DFT results

| compound | symmetry | theory | result |
|---|---|---|---|
| K5CoO2S | P4/mmm | r2SCAN+rVV10 | cell volume V 233.4 Å³; number of formula units Z 1 |
| ScTi3N5 | Cm | DFT-r2SCAN | cell volume V 205.4 Å³; number of atoms in the cell 18; volume per atom 11.41 Å³ |
| TiNiO3 | P1, No. 1 | r2SCAN+U | cell volume V (40 atoms) 405.2 Å³ |
| NiAlCo2 | P-6m2, No. 187 | DFT-PBE | cell volume V (4 atoms) 46.61 Å³ |
| AuB | P4/nmm | PET-OMAD-S (machine-learned potential) | cell volume V (4 atoms) 48.09 Å³ |
| Ba3BPO3 | P6_3/mmc, No. 194 | DFT-r2SCAN | cell volume V 358.7 Å³; number of atoms in the cell 16 |
| B2 PdCu | - | DFT-r2SCAN | cell volume V (Z = 1) 26.73 Å³; volume per atom 13.36 Å³ |
| kesterite SnMgCu2S4 | - | PET-MAD-S 1.6 (machine-learned potential) | cell volume V 330.1 Å³; number of formula units Z 2 |
| Al2WTi | I4/mmm, No. 139 | DFT-PBE | cell volume V 125.0 Å³; number of formula units Z 2 |
| Ni3S4 | Fd-3m, No. 227 | r2SCAN0 | cell volume V 909.4 Å³; number of formula units Z 8 |
| Cu7Ni | I4/mmm, No. 139 | MACE-MPA-0 (machine-learned potential) | cell volume V 190.1 Å³; number of formula units Z 2 |
| Sn5ZnSe3Te3 | P3m1 | DFT-r2SCAN | cell volume V 435.3 Å³; number of formula units Z 1; volume per atom 36.28 Å³ |
| CrNb4N5 | C2/m, No. 12 | DFT-PBE | cell volume V 209.4 Å³; number of atoms in the cell 20; volume per atom 10.47 Å³ |
| HgCoC4N4Se4 | I-4 | DFT-PBEsol | cell volume V 604.4 Å³; number of atoms in the cell 28 |
| zinc-blende ZrC | - | PET-OMat-S (machine-learned potential) | cell volume V (Z = 4) 132.1 Å³ |
| thortveitite-type Ca2As2O7 | C2/m | MACE-MPA-0+D3(BJ) (machine-learned potential) | cell volume V 322.0 Å³; number of formula units Z 2 |